First-principles data

crystal & symmetry & system & theory & remark & result \\
\hline
Cu$_2$Ga$_2$Se$_3$S & C2 & silicon-for-gallium substitution, defect formation energy minimized over growth conditions & r2SCAN with HSE06 band edges & - & formation energy E$_f$ of the defect with charge +1 for a Fermi level at the top of the valence band -0.05 eV; formation energy E$_f$ of the defect with charge 0 for a Fermi level at the top of the valence band 1.47 eV; formation energy E$_f$ of the defect with charge -1 for a Fermi level at the top of the valence band 3.29 eV \\
scheelite calcium wolframate & - & native oxygen interstitial, defect formation energy minimized over growth conditions & r2SCAN with HSE06 band edges & further charges may be stable & formation energy E$_f$ of the defect with charge +1 for a Fermi level at the top of the valence band 1.62 eV; formation energy E$_f$ of the defect with charge 0 for a Fermi level at the top of the valence band 2.74 eV; formation energy E$_f$ of the defect with charge -1 for a Fermi level at the top of the valence band 5.48 eV; formation energy E$_f$ of the defect with charge -2 for a Fermi level at the top of the valence band 8.67 eV \\
zirconium nickel stannide half-Heusler & - & carbon-for-tin substitution, defect formation energy minimized over growth conditions & r2SCAN with HSE06 band edges & - & formation energy E$_f$ of the defect with charge +2 for a Fermi level at the top of the valence band 4.93 eV; formation energy E$_f$ of the defect with charge +1 for a Fermi level at the top of the valence band 4.63 eV; formation energy E$_f$ of the defect with charge 0 for a Fermi level at the top of the valence band 4.62 eV \\
Cd2OSe & I-42d & Cd vacancy, in the growth that favours it most & r2SCAN with HSE06 band edges & further charges may be stable & formation energy E$_f$ of the defect with charge +4 for a Fermi level at the top of the valence band 0.34 eV; formation energy E$_f$ of the defect with charge +3 for a Fermi level at the top of the valence band 0.78 eV; formation energy E$_f$ of the defect with charge +2 for a Fermi level at the top of the valence band 0.68 eV; formation energy E$_f$ of the defect with charge 0 for a Fermi level at the top of the valence band 2.15 eV; formation energy E$_f$ of the defect with charge -1 for a Fermi level at the top of the valence band 3.35 eV; formation energy E$_f$ of the defect with charge -2 for a Fermi level at the top of the valence band 4.39 eV \\
Tb$_3$WO$_6$(BO$_3$) & P6$_3$ & native oxygen interstitial, defect formation energy minimized over growth conditions & r2SCAN with HSE06 band edges & - & formation energy E$_f$ of the defect with charge +2 for a Fermi level at the top of the valence band 0.55 eV; formation energy E$_f$ of the defect with charge +1 for a Fermi level at the top of the valence band 1.19 eV; formation energy E$_f$ of the defect with charge 0 for a Fermi level at the top of the valence band 2.31 eV; formation energy E$_f$ of the defect with charge -1 for a Fermi level at the top of the valence band 5.40 eV; formation energy E$_f$ of the defect with charge -2 for a Fermi level at the top of the valence band 8.16 eV \\
La$_3$CuO$_2$S$_3$ & Pnma & hydrogen at an interstitial site, defect formation energy minimized over growth conditions & r2SCAN with HSE06 band edges & - & formation energy E$_f$ of the defect with charge +1 for a Fermi level at the top of the valence band 0.46 eV; formation energy E$_f$ of the defect with charge -1 for a Fermi level at the top of the valence band 2.82 eV \\
Na4PbO4 & P-1 & Pb on Na's site, site 2i at 0.24 0.98 0.57, in the growth that favours it most & r2SCAN with HSE06 band edges & further charges may be stable & formation energy E$_f$ of the defect with charge +3 for a Fermi level at the top of the valence band -2.58 eV; formation energy E$_f$ of the defect with charge +2 for a Fermi level at the top of the valence band -1.83 eV; formation energy E$_f$ of the defect with charge +1 for a Fermi level at the top of the valence band -0.90 eV; formation energy E$_f$ of the defect with charge 0 for a Fermi level at the top of the valence band 1.81 eV \\
Ca$_2$Sb$_2$S$_5$ & P2$_1$/c & antisite antimony on the calcium sublattice, 4e site, x = 0.11, y = 0.22, z = 0.31, in the growth limit that most favours the defect & r2SCAN+rVV10 with HSE06 band edges & - & formation energy E$_f$ of the defect with charge +1 for a Fermi level at the top of the valence band -0.30 eV; formation energy E$_f$ of the defect with charge 0 for a Fermi level at the top of the valence band 1.28 eV; formation energy E$_f$ of the defect with charge -1 for a Fermi level at the top of the valence band 2.93 eV; formation energy E$_f$ of the defect with charge -2 for a Fermi level at the top of the valence band 5.26 eV; formation energy E$_f$ of the defect with charge -3 for a Fermi level at the top of the valence band 6.99 eV \\
YCuTeS & P2$_1$/c & fluorine-for-tellurium substitution, defect formation energy minimized over growth conditions & r2SCAN with HSE06 band edges & - & formation energy E$_f$ of the defect with charge +1 for a Fermi level at the top of the valence band 1.75 eV; formation energy E$_f$ of the defect with charge -1 for a Fermi level at the top of the valence band 3.67 eV \\
TlAlSiO$_4$ & Pnma & hydrogen at an interstitial site, defect formation energy minimized over growth conditions & r2SCAN with HSE06 band edges & - & formation energy E$_f$ of the defect with charge +1 for a Fermi level at the top of the valence band -2.23 eV; formation energy E$_f$ of the defect with charge -1 for a Fermi level at the top of the valence band 5.76 eV \\
Ba3(AsO4)2 & R-3m & N on O's site, site 18h at 0.16 0.84 0.57, in the growth that favours it most & r2SCAN with HSE06 band edges & - & formation energy E$_f$ of the defect with charge +1 for a Fermi level at the top of the valence band 1.67 eV; formation energy E$_f$ of the defect with charge 0 for a Fermi level at the top of the valence band 3.06 eV; formation energy E$_f$ of the defect with charge -1 for a Fermi level at the top of the valence band 5.88 eV \\
Ca$_2$ZnN$_2$ & I4/mmm & nitrogen vacancy, defect formation energy minimized over growth conditions & r2SCAN with HSE06 band edges & further charges may be stable & formation energy E$_f$ of the defect with charge +1 for a Fermi level at the top of the valence band -0.85 eV; formation energy E$_f$ of the defect with charge 0 for a Fermi level at the top of the valence band 0.71 eV \\
silicon(IV) sulfide & P2$_1$/c & phosphorus-for-sulfur substitution, 4e site, x = 0.25, y = 0.14, z = 0.49, in the growth limit that most favours the defect & r2SCAN+rVV10 with HSE06 band edges & - & formation energy E$_f$ of the defect with charge +3 for a Fermi level at the top of the valence band 0.65 eV; formation energy E$_f$ of the defect with charge +2 for a Fermi level at the top of the valence band 0.68 eV; formation energy E$_f$ of the defect with charge +1 for a Fermi level at the top of the valence band 0.19 eV; formation energy E$_f$ of the defect with charge 0 for a Fermi level at the top of the valence band 1.28 eV; formation energy E$_f$ of the defect with charge -1 for a Fermi level at the top of the valence band 3.52 eV \\
cristobalite-type boron arsenate & - & carbon-for-oxygen substitution, defect formation energy minimized over growth conditions & r2SCAN with HSE06 band edges & further charges may be stable & formation energy E$_f$ of the defect with charge +1 for a Fermi level at the top of the valence band 3.72 eV; formation energy E$_f$ of the defect with charge 0 for a Fermi level at the top of the valence band 6.29 eV; formation energy E$_f$ of the defect with charge -1 for a Fermi level at the top of the valence band 11.48 eV \\
diiridium trisulfide & Pbcn & native sulfur interstitial, defect formation energy minimized over growth conditions & r2SCAN with HSE06 band edges & - & formation energy E$_f$ of the defect with charge +2 for a Fermi level at the top of the valence band 4.57 eV; formation energy E$_f$ of the defect with charge +1 for a Fermi level at the top of the valence band 5.13 eV; formation energy E$_f$ of the defect with charge 0 for a Fermi level at the top of the valence band 5.75 eV; formation energy E$_f$ of the defect with charge -1 for a Fermi level at the top of the valence band 7.60 eV; formation energy E$_f$ of the defect with charge -2 for a Fermi level at the top of the valence band 9.66 eV \\
BiSnSbO$_6$ & P$\bar{3}$1c & tin vacancy, defect formation energy minimized over growth conditions & r2SCAN with HSE06 band edges & further charges may be stable & formation energy E$_f$ of the defect with charge +1 for a Fermi level at the top of the valence band 6.15 eV; formation energy E$_f$ of the defect with charge 0 for a Fermi level at the top of the valence band 6.77 eV; formation energy E$_f$ of the defect with charge -1 for a Fermi level at the top of the valence band 7.35 eV; formation energy E$_f$ of the defect with charge -2 for a Fermi level at the top of the valence band 8.24 eV; formation energy E$_f$ of the defect with charge -3 for a Fermi level at the top of the valence band 9.19 eV; formation energy E$_f$ of the defect with charge -4 for a Fermi level at the top of the valence band 10.18 eV \\
MgCdTe$_2$ & P$\bar{4}$m2 & praseodymium-for-cadmium substitution, defect formation energy minimized over growth conditions & r2SCAN+rVV10 with HSE06 band edges & further charges may be stable & formation energy E$_f$ of the defect with charge +1 for a Fermi level at the top of the valence band 0.03 eV; formation energy E$_f$ of the defect with charge -1 for a Fermi level at the top of the valence band 4.51 eV; formation energy E$_f$ of the defect with charge -2 for a Fermi level at the top of the valence band 7.53 eV; formation energy E$_f$ of the defect with charge -3 for a Fermi level at the top of the valence band 10.09 eV \\
lithium hexafluorogermanate & P4$_2$/mnm & thulium-for-lithium substitution, defect formation energy minimized over growth conditions & r2SCAN with HSE06 band edges & - & formation energy E$_f$ of the defect with charge +2 for a Fermi level at the top of the valence band -7.36 eV; formation energy E$_f$ of the defect with charge +1 for a Fermi level at the top of the valence band -1.36 eV; formation energy E$_f$ of the defect with charge 0 for a Fermi level at the top of the valence band 3.96 eV; formation energy E$_f$ of the defect with charge -1 for a Fermi level at the top of the valence band 11.27 eV; formation energy E$_f$ of the defect with charge -2 for a Fermi level at the top of the valence band 18.22 eV \\
platinum(IV) fluoride & Fdd2 & hydrogen at an interstitial site, defect formation energy minimized over growth conditions & r2SCAN with HSE06 band edges & - & formation energy E$_f$ of the defect with charge +1 for a Fermi level at the top of the valence band -1.26 eV; formation energy E$_f$ of the defect with charge 0 for a Fermi level at the top of the valence band 0.43 eV \\
Ba(AsF$_6$)F & P$\bar{1}$ & fluorine vacancy, 2i site, fractional coordinates 0.29, 0.58, 0.6, growth regime where this defect forms most readily & r2SCAN with HSE06 band edges & further charges may be stable & formation energy E$_f$ of the defect with charge +1 for a Fermi level at the top of the valence band -3.04 eV \\
Mg6CdZnO8 & P4/mmm & Zn vacancy, in the growth that favours it most & r2SCAN with HSE06 band edges & further charges may be stable & formation energy E$_f$ of the defect with charge -1 for a Fermi level at the top of the valence band 2.87 eV; formation energy E$_f$ of the defect with charge -2 for a Fermi level at the top of the valence band 3.24 eV \\
calcium magnesium disilicate & C2/c & magnesium vacancy, defect formation energy minimized over growth conditions & r2SCAN with HSE06 band edges & - & formation energy E$_f$ of the defect with charge +1 for a Fermi level at the top of the valence band 3.36 eV; formation energy E$_f$ of the defect with charge -1 for a Fermi level at the top of the valence band 5.03 eV; formation energy E$_f$ of the defect with charge -2 for a Fermi level at the top of the valence band 8.12 eV \\
HT-clinoenstatite magnesium metasilicate & - & native silicon interstitial, defect formation energy minimized over growth conditions & r2SCAN with HSE06 band edges & further charges may be stable & formation energy E$_f$ of the defect with charge +3 for a Fermi level at the top of the valence band -4.82 eV; formation energy E$_f$ of the defect with charge +2 for a Fermi level at the top of the valence band -2.42 eV; formation energy E$_f$ of the defect with charge +1 for a Fermi level at the top of the valence band 2.13 eV; formation energy E$_f$ of the defect with charge 0 for a Fermi level at the top of the valence band 6.26 eV \\
barium copper tin sulfide & P3$_1$21 & antisite barium on the copper sublattice, defect formation energy minimized over growth conditions & r2SCAN with HSE06 band edges & - & formation energy E$_f$ of the defect with charge +1 for a Fermi level at the top of the valence band 1.21 eV; formation energy E$_f$ of the defect with charge 0 for a Fermi level at the top of the valence band 2.58 eV; formation energy E$_f$ of the defect with charge -1 for a Fermi level at the top of the valence band 3.70 eV \\